Crystal, Symmetry, Case, Theory, Remark, Result
monoclinic IrLa₄Sn, P2₁/m, -, r²SCAN, -, hydrostatic bulk modulus 35.5 GPa
AsNi₂Se₂, -, "nanosheet, bilayer, 0° twist, Se atop Se", r²SCAN, -, work function 5.36 eV
tetragonal CuFeI₄, I4̄, -, r2SCAN+U+rVV10, -, mean electron effective mass 4.70 m_e
orthorhombic PtSi₂Ti, Pmmm, uniaxial strain ∥ [010]: -2%, LAK, -, volume 14.3 Å³/atom
monoclinic CaCuSiO₄·H₂O, P2₁/c, -, HSE06, -, sizes of the largest moments within atomic spheres (Cu) 0.74 μB
tetragonal AgSc₂Y, P4mm, -, r²SCAN, -, width of hyperbolic range 0.00 eV; mean interband ε2 from 800 to 2500 nm 30
triclinic C₃₀H₂₈Cu₂N₆O₁₂, P1̄, -, r2SCAN+rVV10 shifted to the HSE06 gap, -, onset of direct absorption at 1 per μm 3.43 eV; computed onset above band gap 0.04 eV; onset of direct absorption at 10 per μm 4.11 eV; direct absorption at 589 nm 0.00 per μm; efficiency of an ideal solar cell 0.5 μm thick by direct absorption 0.8 %
cubic MoRuV₂, Fm3̄m, -, r²SCAN, -, shear modulus 123 GPa; Young's modulus 319 GPa
orthorhombic LaO₃Tm, Pnma, lanthanum interstitial, r2SCAN with HSE06 band edges, further charges may be stable; 4f levels left out, transition level above valence band (+3/+1) 4.36 eV; transition level below conduction band (+3/+1) 2.09 eV; transition level above valence band (+1/0) 4.51 eV; transition level below conduction band (+1/0) 1.94 eV; transition level above valence band (0/-1) 4.70 eV; transition level below conduction band (0/-1) 1.75 eV
CaMgGe2O6, C2/c, at 600 K, r²SCAN, -, lattice thermal conductivity 2.3 W/(m K); isotopically pure lattice thermal conductivity 2.3 W/(m K); lattice thermal conductivity in 100 nm grains 2.1 W/(m K); lattice thermal diffusivity 0.75 mm²/s; isochoric heat capacity 3.09 MJ/(m³ K); heat capacity weighted anharmonic linewidth percent of frequency 4.9
vacancy-ordered double perovskite Cs₂ZrCl₆(111) with a tetragonal TiAl(101) overlayer, -, -, r2SCAN+rVV10, -, shortest distance across 2.64 Å; interface dipole 1.23 eV
Y5Ge2.25Ga0.75, P63/mcm, random alloy, r²SCAN, -, volume 25.5 Å³/atom
orthorhombic RhW, Pmma, -, r²SCAN, -, volume 14.6 Å³/atom
C8H12Br2O4, P21/c, -, r2SCAN+rVV10, -, electron density of states mass 8.9 m_e; effective density of conduction states at 300 K 6.6e+20 per cm³; distance to the next conduction band 0.00 eV; hole mass 7.2 m_e; hole density of states mass 7.9 m_e; effective density of valence states at 300 K 5.6e+20 per cm³
triclinic C₆H₆CdN₁₀O₂S, P1̄, -, r2SCAN+rVV10 shifted to the HSE06 gap, -, refractive index at 589 nm (at 21° from a) 1.60; refractive index at 589 nm (at 22° from c) 1.85; refractive index at 589 nm (at 38° from b) 1.93
trigonal Cl₆MgNaTl, P3̄1c, -, r2SCAN+rVV10, -, mean electron effective mass 1.40 m_e
amorphous Ge48Se32Te20, -, -, r2SCAN+rVV10, a learned potential made the glass, density 5.05 g/cm³
orthorhombic PTeY, Pnma, -, r²SCAN, -, nearest neighbours (P–P) 2.45 Å; nearest neighbours (Y–P) 2.87 Å; nearest neighbours (Y–Te) 3.07 Å
orthorhombic MoRb₂S₄, Pnma, -, r2SCAN+rVV10, -, rms displacement along one axis at 298 K (Rb) 0.164 Å; rms displacement along one axis at 298 K (Mo) 0.122 Å; rms displacement along one axis at 298 K (S) 0.166 Å
orthorhombic O₃PtSr, Cmcm, -, r²SCAN, -, energy above hull 0.0 meV/atom; cohesive energy 4.92 eV/atom; density 8.82 g/cm³; formation energy with spin-orbit coupling -1.740 eV/atom
orthorhombic HgSe, Pmmn, -, r2SCAN+rVV10, -, states at Fermi level with spin-orbit coupling 0.002 per eV per atom
monoclinic AgSbSeTe, Cm, 121Sb Mössbauer parameters, r2SCAN+rVV10, -, isomer shift against InSb (Sb) -4.19 mm/s; quadrupole coupling (Sb) 5.77 mm/s; field gradient Vzz (Sb) -13.2 ×10²¹ V/m²
defect chalcopyrite Ga₂HgS₄, -, -, "PBEsol, with the gap widened to HSE06's", -, electronic permittivity with the gap widened to HSE06's 5.8; static permittivity with the gap widened to HSE06's 10.9
monoclinic MgO₃Zn₂, Cc, -, r²SCAN, -, net magnetic moment 0.00 μB/atom